{"formula": "BrNaO2Sr2", "sg": "R-3m, rhombohedral", "xc": "M08-HX", "calculated minimum direct band gap [eV]": 5.345}